{"compound": "CdI2-type NiTe2", "method": "DFT (PBE)", "unit-cell volume [Å³]": 69.73, "number of formula units Z": 1, "volume per atom [Å³]": 23.24}
{"compound": "triclinic ZrSc2O5", "space_group": "No. 2", "method": "DFT (r2SCAN)", "unit cell volume (32 atoms) [Å³]": 374.7}
{"compound": "rhombohedral GaAlAu2O4", "space_group": "No. 166", "method": "hybrid DFT (HSE06)", "unit cell volume (hexagonal axes, 24 atoms) [Å³]": 277.8}
{"compound": "monoclinic Mo2Ta2CN3", "space_group": "No. 6", "method": "MACE-MPA-0 (machine-learned potential)", "unit cell volume (8 atoms) [Å³]": 85.07}